Calculated properties

Within DFT-r2SCAN, La2CuAu3Al4 (No. 115) is found to have a Cu quadrupolar coupling constant CQ (absolute value) of 6.23 MHz and a maximum copper nuclear quadrupole resonance (NQR) frequency of 3.12 MHz.
L21 Ru2CrAl was studied in DFT-r2SCAN, where its ε′(633 nm) equals 15 and its Im(ε) at 633 nm equals 44.
SrHf(BO3)2 (No. 148) (at 600 K) was studied in DFT-r2SCAN, where its κL,a equals 3.0 W/m·K, its b-axis lattice thermal conductivity equals 3.0 W/m·K and its lattice part of the thermal conductivity along c equals 1.8 W/m·K.
Within DFT-HSE06, InGa2Al2P5 (No. 20) is found to have a mass density of 3.595 g/cm3, a mean nearest-neighbour distance of 2.386 angstrom, a lattice parameter along the a axis of 5.551 angstrom, a b-axis lattice constant of 27.77 angstrom and a lattice parameter c of 5.550 angstrom.
Hf6C2N5 (R-3m) was studied in DFT-r2SCAN, where its formation energy from the elements equals -1.47 eV/atom.
The P_{Si}-B_{Si} complex in sinoite (disilicon dinitride oxide) was studied in DFT-HSE06 (remark: shallow levels aren't counted), where its maximum stable charge equals 1 e.
Within r²SCAN+rVV10, P63/mmc MoS2(0001) on F-43m ZnSe(110) is found to have an interface separation energy of 0.239 J/m^2, a shortest distance across the interface of 3.44 angstrom and a potential step due to the interface dipole of 0.0499 eV.
LiCr2(PO4)3 (No. 9) was studied in r²SCAN+U, where its electric field gradient Vzz at Li equals -0.01 ×10²¹ V/m², its Li-site field-gradient asymmetry parameter equals 0.79, its Li quadrupolar coupling constant CQ (absolute value) equals 0.010 MHz and its maximum lithium nuclear quadrupole resonance (NQR) frequency equals 0.006 MHz.
Ge5F12 (P21/c) was studied in r²SCAN+rVV10, where its energy above the hull (EAH) equals 6 meV per atom, its E_coh equals 4.17 eV/atom and its mass density equals 4.07 g/cm3.
Pb4Ti3TeO13 (R3m) was studied in DFT-HSE06, where its theoretical bandgap equals 2.40 eV.
LaCoRhSn2 (No. 129) was studied in DFT-r2SCAN, where its maximum sphere-projected spin moment equals 1.29 Bohr magnetons.
Tl3Mg2PaTe6 (No. 12) was studied in r²SCAN+rVV10, where its avg. Bader charge (Tl) equals 0.48 e, its avg. Bader charge (Mg) equals 1.64 e, its avg. Bader charge (Pa) equals 1.91 e and its avg. Bader charge (Te) equals -1.10 e.